formula & symmetry & method & result \\
\hline
Ta3Nb3Ir2 & Pmm2 & PBEsol & unit-cell volume 133.7 Å³; number of formula units Z 1 \\
TbNi2Al & P63/mmc & r²SCAN & unit-cell volume (Z = 2) 131.9 Å³ \\
Mg2SnSiP4 & I-4 & PBEsol & unit-cell volume 363.6 Å³; number of formula units Z 2 \\
FeUS3 & Cmcm & LDA & unit-cell volume (20 atoms) 309.7 Å³ \\